Calculated properties

| formula | symmetry | theory | remark | result |
|---|---|---|---|---|
| Re2MnO8 | P-3m1 | OFR2 | not the ground state | net magnetic moment 5.00 μB/formula unit |
| Fe2MnB3 | P2_1/c | DFT (r2SCAN) | - | net magnetic moment 6.2 μB per formula unit |
| L12-ordered PdFe3 | - | DFT-PBEsol | - | total magnetic moment per formula unit 8.28 μB |
| Al2NbTi2 | Immm | DFT (r2SCAN) | the magnetic order is undecided | total magnetic moment 0.00 μB per formula unit |
| cubic perovskite BaNbO3 | Pm-3m | PBE0 | - | net moment 0.00 μB/formula unit |
| HfMgGdRb3O6 | P-6c2 | r²SCANh | the magnetic order is undecided | net moment 7.00 μB/formula unit |
| In3AsS6 | P4_12_12 | r²SCAN+rVV10 | - | net magnetic moment 0.00 μB per formula unit |
| CaCu5-type LaNi5 | P6/mmm | BEEF-vdW | - | total magnetic moment per formula unit 1.41 μB |
| Ti5MoC2N4 | P-3m1 | DFT (r2SCAN) | - | magnetic moment 0.00 μB/formula unit |
| RuLaCa2O6 | Pc | DFT (r2SCAN) | - | total magnetic moment per formula unit 0.00 Bohr magnetons |
| ReWTe4 | P-6m2 | rev-vdW-DF2 | - | total spin moment 0.42 μB/formula unit |
| BaNiS2 | I212121 | hybrid DFT (HSE06) | - | net magnetic moment 0.00 μB/formula unit |
| NpSeO5 | P2_1/m | EV93 | other calculations of this phase find no net moment | total magnetic moment 1.00 μB per formula unit |
| Sc3VO6 | R-3 | r²SCAN+U | the magnetic order is undecided | total magnetic moment 2.0 μB per formula unit |
| IrAlO4 | Cmmm | DFT (r2SCAN) | - | net magnetic moment 0.00 μB per formula unit |
| MnCdO2 | Pmmm | DFT-PBEsol | - | total magnetic moment 0.00 μB per formula unit |
| Ta2HfC3 | P6_3/mcm | DFT (r2SCAN) | - | magnetic moment 0.00 μB per formula unit |
| (C2H6)(CH4)(AsClF2)·2HF | P1 | r²SCAN+rVV10 | - | total spin moment per formula unit 0.00 μB |
| W2TlCl7 | P4_2/mmc | r²SCAN+U+rVV10 | - | total magnetic moment 0.00 μB per formula unit |
| Ac2MgSiN4 | P3121 | r²SCAN+rVV10 | - | total spin moment per formula unit 0.00 μB |
| RhMn | Pm-3m | BLYP | other calculations of this phase find no net moment | total magnetic moment 4.08 μB per formula unit |
| BiSrO2Cl | Cmcm | r²SCAN+D3 | - | magnetic moment 0.00 μB/formula unit |
| C12H20CoN2O12 | C2/m | optB88-vdW | another spin order may be lower | magnetic moment 3.00 μB/formula unit |
| TiCoO3 | R3c | DFT (r2SCAN) | - | total spin moment per formula unit 0.00 μB |